DFT results

the copper zinc aluminum telluride CuZn2AlTe4 [I-42m] was studied in fully quasi-harmonic phonons in HSE06 (with r²SCAN's k-mesh correction), where its mean linear thermal expansivity at T = 300 K from fully quasi-harmonic HSE06 phonons equals 10.0 ×10⁻⁶ K⁻¹.

Within fully quasi-harmonic phonons in HSE06 (with r²SCAN's k-mesh correction), MgZn3O4 [Cm] is found to have a mean linear thermal expansivity at T = 300 K from fully quasi-harmonic HSE06 phonons of 5.0 ×10⁻⁶ K⁻¹.